* tetragonal intermetallic HfMn2Pt9 [P4/mmm, No. 123]: DFT (r2SCAN) mean Bader charge (Hf) 2.00 e, mean Bader charge (Mn) 1.12 e, mean Bader charge (Pt) -0.47 e
* CsRhUS3 [Cmcm]: r²SCAN+rVV10 states at Fermi level with spin-orbit coupling 0.38 per eV per atom
* rhombohedral calcium silver fluoride (CaAg6F8) [R-3, No. 148], holes: HSE06 + SOC (remark: The holes are so heavy that they may hop rather than move in bands, which the calculation assumes) highest power factor over relaxation time (300 K) 4.6 ×10¹⁰ W/(m K² s), highest power factor over relaxation time (600 K) 4.1 ×10¹⁰ W/(m K² s), highest power factor over relaxation time (900 K) 3.6 ×10¹⁰ W/(m K² s)
* rhombohedral cesium yttrium indium iodide (CsYIn2I6) [R3, No. 146]: DFT (r2SCAN) hole mass (harmonic mean over directions) 0.673 m_e, highest zone-centre vibration of the computed cell 150.9 cm⁻¹
* Nb2Ni2Rh [P4/mbm]: DFT (r2SCAN) interband ε2 (3 eV) 34, interband ε2 (5 eV) 12
* cubic strontium tantalum niobium oxide (Sr2TaNbO6) [Fm-3m, No. 225]: DFT (r2SCAN) absorption of a small sphere in water (400 to 700 nm) 20 μm²/μm³, absorption of a small sphere in water (700 to 1350 nm) 47 μm²/μm³
* cubic barium calcium rhodium oxide (Ba2CaRhO6) [Fm-3m, No. 225]: hybrid DFT (HSE06) calculated band gap 1.1 eV
* cubic ordered Hg0.25Cd0.75Te [P-43m, No. 215]: r²SCAN+rVV10 shear modulus 13 GPa, Young's modulus 37 GPa